## WV₂O₈ (Cm), neutral vanadium vacancy (Vac_V), 2a site (0.38, 0, 0.21), V-rich conditions
r²SCAN results
unrelaxed formation energy: 16.75 eV
change of net moment: 1 μB

## BaMn2O(PO4)2 (C2), neutral P vacancy, P-rich
r²SCAN+U results
unrelaxed formation energy: 15.44 eV
change of net moment: -1 μB

## Ga₂Pd₂La (P4/nmm), neutral Pd vacancy (VPd), 2a site (0.75, 0.25, 0), Pd-rich conditions
r²SCAN results
unrelaxed formation energy: 1.68 eV
change of net moment: 0.0 μB

## α-AlBaF₅, neutral Ba vacancy (VBa), Ba-rich
r²SCAN results
unrelaxed formation energy: 16.01 eV
change of net moment: 2 μB

## BiAg₂Ca₈ (C2/m), neutral Bi vacancy (VBi), Bi-rich
r²SCAN results
remark: Another defect let the crystal relax to a form that is 14 meV per atom lower, so the crystal is unstable at 0 K, and these numbers are for the undistorted form
unrelaxed formation energy: 3.03 eV
change of net moment: 0.0 μB

## orthorhombic CuTe, neutral Te vacancy (VTe), Te-rich
r²SCAN+rVV10 results
unrelaxed formation energy: 1.85 eV
change of net moment: 0.0 μB

## Hf₂Si (I4/mcm), neutral Si vacancy (VSi), Si-rich
r²SCAN results
unrelaxed formation energy: 3.81 eV

## Ti₃Mg₂O₈ (P6₃mc), neutral Mg vacancy (VMg), Wyckoff 2b, x = 1/3, y = 2/3, z = 0, under magnesium-rich conditions
r²SCAN results
unrelaxed formation energy: 10.05 eV
change of net moment: 2 μB

## Bi₂Ir (P2₁/c), neutral Ir vacancy (VIr), Ir-rich
r²SCAN+rVV10 results
unrelaxed formation energy: 1.53 eV
change of net moment: 0.0 μB

## hexagonal Al₂CaO₄, neutral O vacancy (VO), 6c site (0.12, 0.38, 0.51), under O-rich conditions
r²SCAN results
unrelaxed formation energy: 6.87 eV
change of net moment: 0.0 μB

## Zn2SiO4-III (Pnma), neutral O vacancy, site 8d at 0.16 0.55 0.8, O-rich
r²SCAN results
unrelaxed formation energy: 5.70 eV
change of net moment: 0.0 μB

## Ag₈Ca₃ (Im3̄m), neutral Ag vacancy (VAg), Wyck. 24h, x/a = 0, y/b = 0.34, z/c = 0.34, Ag-rich chemical potentials
r²SCAN results
unrelaxed formation energy: 0.91 eV
change of net moment: 0.0 μB

## Pd₅MgP (P4/mmm), neutral P vacancy (VP), P-rich
r²SCAN results
unrelaxed formation energy: 3.97 eV
change of net moment: 0.0 μB

## NiCo₇Si₁₆ (Fm3̄m), neutral Co vacancy (VCo), 4a site (0, 0, 0), Co-rich conditions
r²SCAN results
unrelaxed formation energy: 2.23 eV
change of net moment: 0.0 μB

## Li3TaO4 (P2/c), neutral O vacancy, site 4g at 0.43 0.39 0.57, O-rich
r²SCAN results
unrelaxed formation energy: 6.74 eV
change of net moment: 0.0 μB

## Al₈Cu₄Pr (I4/mmm), neutral Al vacancy (VAl), Wyckoff 8j, x = 0.28, y = 0.5, z = 0, aluminum-rich growth
r²SCAN results
unrelaxed formation energy: 0.91 eV
change of net moment without 4f moments: 0.0 μB